* Au₂MgSiTe₄ (#82): DFT (r2SCAN) unit cell volume (16 atoms) 487.7 Å³
* Hf₂ZrVMn₂Si₄ (#8): DFT-PBEsol cell volume V (Z = 2) 299.6 Å³
* CSi₄ (#12): PET-OMAD-S (machine-learned potential) volume of the unit cell 310.5 Å³, number of atoms in the cell 20
* SnO2 (Fd-3m): PET-OMat-S (machine-learned potential) unit cell volume 706.5 Å³, number of atoms in the cell 24
* TaNiSi₂ (#139): SCAN cell volume V (8 atoms) 105.3 Å³
* Ni₂₄Pt₅ (#217): DFT (r2SCAN) cell volume V (58 atoms) 665.8 Å³
* Pb₃Hf₂TiO₉ (#8): SevenNet-0 (machine-learned potential) unit cell volume 420.1 Å³, number of formula units Z 2
* Y₄GaN₅ (#71): DFT (r2SCAN) conventional cell volume 274.9 Å³, number of formula units Z 2
* TiAlC₂ (#123): BEEF-vdW volume of the unit cell 40.20 Å³, number of atoms in the cell 4, volume per atom 10.05 Å³
* MgZnNI (R3m): PBE+D3 unit cell volume (hexagonal axes, Z = 3) 203.4 Å³
* RbLa₄As₂Te₃ (#160): DFT (r2SCAN) volume of the unit cell (hexagonal axes) 1044 Å³, number of atoms in the cell 30
* Cu₂Al₂Te₃Se (#5): hybrid DFT (HSE06) unit-cell volume (16 atoms) 418.5 Å³
* MgRh₂S₄ (#227): DFT (r2SCAN) cell volume (Z = 8) 1034 Å³, volume per atom 18.47 Å³
* BN (#187): optB88-vdW unit cell volume (Z = 2) 35.46 Å³, volume per atom 8.866 Å³
* BeAl₂Se₄ (#82): DFT-PBE volume of the unit cell 319.3 Å³, number of formula units Z 2
* Mn₂ScSe₃ (#12): DFT (r2SCAN) volume of the conventional unit cell 483.8 Å³, number of formula units Z 4
* MoAl12 (Im-3): CHGNet 0.3.0 (machine-learned potential) unit cell volume (26 atoms) 431.8 Å³
* TaSi₂CGe₂ (#44): DFT-PBEsol conventional cell volume 209.9 Å³, number of formula units Z 2
* CsGaS₂-mC16: DFT-PBE conventional cell volume (Z = 4) 530.2 Å³, volume per atom 33.14 Å³
* Li₆AsF₃ (#129): DFT (r2SCAN) unit-cell volume 240.4 Å³, number of formula units Z 2, volume per atom 12.02 Å³
* LaAu (Pnma): DFT-PBEsol volume of the conventional unit cell (8 atoms) 211.6 Å³, volume per atom 26.45 Å³
* Pt₄AuNi₅ (#123): EAM (force field) cell volume V (Z = 1) 129.0 Å³
* HfNi6Sn (P-6m2): HSE12 volume of the conventional unit cell (8 atoms) 99.58 Å³
* CsSbS₂ (#14): BLYP (remark: it relaxed far from the starting structure) cell volume (16 atoms) 1121 Å³